Task: estimate the r²SCAN result for Ni₂HfYP₂ (No. 194).
Answer: elastic constant (C11) 322 GPa, elastic constant (C12) 130 GPa, elastic constant (C13) 84.7 GPa, elastic constant (C33) 231 GPa and elastic constant (C44) 87.1 GPa

Task: estimate the HSE result for AlIrNb₆ (No. 200).
Answer: Poisson's ratio (Hill average) 0.292, longitudinal speed of sound in a polycrystal 6.025 km/s, transverse speed of sound in a polycrystal 3.268 km/s and elastic Debye temperature 422.4 K

Q: What does r²SCAN+rVV10 give for LiXe₃F₁₂As (No. 4)?
A: The quadrupole coupling size (As) is 22.7 MHz and the highest NQR line (As) is 11.4 MHz.

Task: estimate the rSCAN result for CuPd (No. 166) (under an applied pressure of 6 GPa).
Answer: density of states within about 0.2 eV of the Fermi level 0.431 states/eV per atom and mean Fermi velocity 6.749 10⁵ m/s

Task: estimate the G0W0+BSE result for Li₃NaB₂F₁₀ (No. 12).
Answer: binding energy of the lowest direct exciton 2.231 eV, energy of the lowest bright exciton 10.43 eV and refractive index at 589 nm with excitons 1.318

Task: estimate the mBEEF result for TiSnO4 (I-4m2).
Answer: volume 12.7 Å³ per atom

Task: estimate the r²SCAN result for BeMgO₂ (No. 156).
Answer: net magnetic moment 0.00 μB per atom

Q: What does r²SCAN+rVV10 give for AuBiAgSe₃ (No. 11)?
A: The states at Fermi level with spin-orbit coupling is 0.49 per eV per atom.

Task: estimate the r²SCAN+U shifted to the HSE06 gap result for TaUCaO₆ (No. 163).
Answer: refractive index at 589 nm (across c) 2.12 and refractive index at 589 nm (along c) 1.89

Task: estimate the r²SCAN+rVV10 result for UAgCl₆ (No. 12).
Answer: shear modulus 8.4 GPa, Young's modulus 21.8 GPa, Poisson ratio 0.30, density 4.30 g/cm³, hydrostatic bulk modulus 16.8 GPa and universal anisotropy index 1.1

Q: What does r²SCAN with HSE06 band edges give for interstitial vanadium in V₃LaO₉ (No. 11) (at the allowed chemical potentials that minimize its formation energy) (remark: further charges may be stable)?
A: The formation energy with Fermi level in mid gap is 1.42 eV.

Task: estimate the r²SCAN+U result for CrTiO4 (Pna21).
Answer: net magnetic moment 0.33 μB per atom

Q: What does r²SCAN + SOC give for holes in Ba2ZrS4 (I4/mmm) (remark: The undoped crystal's own electrons and holes change the coefficient by 10 μV/K or more up to 10¹⁹ per cm³ at 900 K, and the second set's often at heavier doping and lower temperature too. Those values, of which some even have their sign reversed, hang on the gap, and on giving electrons and holes the same relaxation time. r2SCAN usually makes a gap too narrow. HSE06 gives these bands a gap of 1.35 eV)?
A: The highest power factor over relaxation time (with a coefficient of at least 100 microvolt per K, 300 K) is 16 ×10¹⁰ W/(m K² s).

Q: What does r²SCAN shifted to the HSE06 gap give for Tl3Al13S21 (Cm)?
A: The refractive index at long wavelengths is 2.18, the electronic permittivity is 4.75, the refractive index at 589 nm is 2.26, the birefringence at long wavelengths is 0.012, the birefringence at 589 nm is 0.014 and the Abbe number is 21.

Q: What does r²SCAN give for InCe₂Ge₂ (No. 127)?
A: The colour CIELAB (L*) is 78, the colour CIELAB (a*) is 0.00, the colour CIELAB (b*) is 2 and the colour CIELAB (C*) is 2.

Q: What does r²SCAN give for SnTaMg (No. 129)?
A: The permittivity at 633 nm (ε1) is 13 and the permittivity at 633 nm (ε2) is 19.

Task: estimate the r²SCAN result for Rh₁₂Sc₂P₇ (No. 174).
Answer: states at the Fermi level per eV per atom of its element (Sc 3d) 0.58, states at the Fermi level per eV per atom of its element (Rh 4d) 0.71 and states at the Fermi level per eV per atom of its element (P 3p) 0.26

Task: estimate the r²SCAN result for AuMg₄ (No. 87).
Answer: resistivity times mean free path along worst axis 12.7 ×10⁻¹⁶ Ω m²

Task: estimate the r²SCAN result for Au₂Pd₅Fe (No. 139).
Answer: interband ε2 (3 eV) 12 and interband ε2 (5 eV) 5.0

Task: estimate the r²SCAN result for Cr2MnSnN (P4/mmm).
Answer: colour CIELAB (L*) 75, colour CIELAB (a*) 2, colour CIELAB (b*) 5 and colour CIELAB (C*) 5

Q: What does r²SCAN give for Fe₂WP₁₂ (No. 60)?
A: The mean Bader charge (W) is 1.09 e, the mean Bader charge (Fe) is 0.33 e and the mean Bader charge (P) is -0.15 e.

Q: What does MS-PBEl give for the (110) surface of WPt3Cu2 (P4/mmm) (5.9 Å film) (remark: doubtful: it includes the strain energy of another functional's geometry)?
A: The surface energy is 2.41 J/m².

Task: estimate the SevenNet-l3i5 (machine-learned potential) result for Hg5SSeTe3 (R3m) (+2% uniaxial strain along [0001]).
Answer: lowest optical phonon at the zone centre (negative if imaginary) 14.52 cm⁻¹

Q: What does GGA-PBEsol give for Fr2Pd2Br3Cl3 (R-3m)?
A: The volume is 26.5 Å³ per atom.